SiH3F (space group #14) / r2SCAN+rVV10 shifted to the HSE06 gap / n(589 nm) at 4° from c: 1.47 / n_b(589 nm): 1.51 / refractive index (589 nm, nearly ⊥ bc plane): 1.51
Sn4GeC3 (space group #215) / DFT (PBEsol) / atomic volume: 19 Å^3/atom
Y2Ag2SeS3 (space group Cm) / r2SCAN shifted to the HSE06 gap / RI at 589 nm (close to the ab-plane normal): 2.79 / n_b(589 nm): 2.85 / refractive index for 589 nm light polarised at an angle of 6° to the a-axis: 2.88
In2BiSbSe4 (space group #10), (001)-plane biaxial strain: +1.6% / vdW-DF2 / frequency of the lowest Γ-point optical mode (negative values denote imaginary frequencies): -58.17 1/cm
RuRhPt (space group #107) / r2SCAN meta-GGA / imaginary part of the interband dielectric function at 3 eV: 20 / imaginary part of the interband dielectric function at 5 eV: 4.5
Ag2HgSiTe2Se2 (space group #5) / HSE06 + SOC / undoped electrical conductivity over relaxation time at 600 K: 0.00058 ×10¹⁸ per Ω m s / undoped electrical conductivity over relaxation time at 900 K: 0.021 ×10¹⁸ per Ω m s
ZrTi3Sb4 (space group #146) / r2SCAN meta-GGA / reflectivity at 450 nm: 45 % / reflectivity at 550 nm: 46 % / reflectivity at 633 nm: 48 % / reflectivity at 650 nm: 49 %
HfTe3 (space group #11) / r2SCAN+rVV10 / layer exfoliation energy: 24.0 meV/Å²
Li3PmTm2Te6 (space group C2/m) / HSE06 hybrid DFT (remark: 4f levels left out) / calculated lowest direct bandgap: 2.21 eV / calculated band-gap energy (incl. SOC): 1.25 eV / calculated min. direct gap (incl. SOC): 2.09 eV
Cs2RbCrO4 (space group #5) / HSE06 hybrid DFT / calculated lowest direct bandgap: 2.45 eV
VPt4Se8Te2 (space group #156) / rVV10 / atomic volume: 23 Å^3/atom
HfTa3P4 (space group #221) / DFT (PBEsol) / frequency of the lowest Γ-point optical mode (negative values denote imaginary frequencies): -92.55 1/cm
Sr3P4O13 (space group P-1) / r2SCAN shifted to the HSE06 gap / direct absorption edge (α = 1 μm⁻¹): 7.94 eV / calculated onset energy in excess of the band gap E_g: 0.69 eV / direct absorption edge (α = 10 μm⁻¹): 9.04 eV / α_dir(589 nm): 0.00 per μm / ideal solar conversion efficiency of a 0.5 micron thick PV cell without phonon-assisted absorption: 0.0 %
cubic Sc2O3 (space group Ia-3), interstitial Mg / r2SCAN with HSE06 band edges (remark: further charges may be stable) / no. of unpaired e⁻ (charge +2): 0.00 / no. of unpaired e⁻ (charge +1): 1 / no. of unpaired e⁻ (charge 0): 0.00
VSi2O6 (space group C2/c), (001) surface, 5.0 Å film / HSE06 hybrid DFT / calculated energy gap: 3.0 eV
ScMnAl5 (space group #123) / r2SCAN + SOC / m_L(Sc) with spins along the a direction: -0.001 Bohr magnetons
Ba2CuScO4 (space group #123), evaluated at temperature T = 300 K / r2SCAN meta-GGA / size of cubic forces relative to harmonic forces in per cent for classical thermal motion: 17 / four-phonon share of heat-carrying phonon scattering in per cent: 13 / tunnelling contribution as a percentage of thermal conductivity: 7
Y2PtAuGa4 (space group #38) / r2SCAN meta-GGA / DOS at E_F: 0.23 per eV per atom
CaBi2O4 (space group #12) / r2SCAN+rVV10 / magnetic moment per atom: 0.0 μ_B/atom
(0001)-oriented AgScP2S6 surface (space group #163), 3 S termination above P, from the bulk band edges / HSE06 hybrid DFT / surface ionization energy: 6.8 eV
CoGa2S4 (space group I-4) / r2SCAN meta-GGA / dω/dP of the highest-frequency phonon: 8.2 cm-1/GPa / γ_i of the highest-frequency mode: 1.16 / lowest mode gamma of vibrations at 50 cm-1 or higher: -0.1 / incompressibility: 51 GPa
YBO3(100) with a Sc3InN(110) overlayer / r2SCAN+rVV10 with HSE06 band edges (remark: this method failed a lab check: a barrier's change between two metals on one substrate) / electron injection barrier: 2.27 eV / hole injection barrier: 4.85 eV
MnAu4 (space group #71) / r2SCAN meta-GGA / shortest Au–Au distance: 2.77 Å / closest Mn–Au contact distance: 2.80 Å
GaSb4P2As3 (space group #119) / DFT (PBEsol) / frequency of the lowest Γ-point optical mode (negative values denote imaginary frequencies): -34.10 1/cm